{"compound": "F-43m SiGe(110) on Immm CsO(011)", "method": "r2SCAN+rVV10", "W_sep [J m⁻²]": 0.455, "smallest cross-interface atomic separation [angstrom]": 3.75, "interface dipole potential step ΔV [eV]": 3.35}
{"compound": "I41/amd Sn(110) on I4/mcm CoSn2(101)", "method": "r2SCAN+rVV10", "W_sep [J m⁻²]": 1.54, "smallest cross-interface atomic separation [angstrom]": 2.53, "contact potential difference [eV]": 0.147}
{"compound": "gadolinium stannate (110)/lithium triborate (100) junction", "method": "r2SCAN+rVV10", "W_sep [J m⁻²]": 1.03, "smallest cross-interface atomic separation [angstrom]": 1.43, "interface dipole potential step ΔV [eV]": -1.23}
{"compound": "Fe(110) on Ga2O3(100) (β-gallia structure)", "method": "r2SCAN+rVV10", "remark": "this method failed a lab check: a work of adhesion's change between two substrates", "W_sep [J m⁻²]": 1.19, "effective work of adhesion min(W_sep, 2γ_metal) [J m⁻²]": 1.19, "θ_c [°]": 125}
{"compound": "antimony(0001)/rutile-type tin dioxide (101) interface", "method": "r2SCAN+rVV10", "remark": "this method failed a lab check: a work of adhesion's change between two substrates", "W_sep [J m⁻²]": 0.64, "effective work of adhesion min(W_sep, 2γ_metal) [J m⁻²]": 0.60, "θ_c [°]": 0}
{"compound": "magnesium(0001)/orthorhombic strontium zirconate (001) junction", "method": "r2SCAN+rVV10", "remark": "this method failed a lab check: work of separation", "W_sep [J m⁻²]": 0.909}
{"compound": "titanium dioxide (110) (P42/mnm)/Cs2P3(111) junction", "method": "r2SCAN+rVV10", "W_sep [J m⁻²]": 0.52, "smallest cross-interface atomic separation [angstrom]": 2.97, "interface dipole potential step ΔV [eV]": 2.57}
{"compound": "Ca4As2O(101)/rhombohedral alumina(01-12) junction, coincidence cell 2", "method": "r2SCAN+rVV10", "W_sep [J m⁻²]": 1.73, "smallest cross-interface atomic separation [angstrom]": 1.79, "interface dipole potential step ΔV [eV]": -0.928}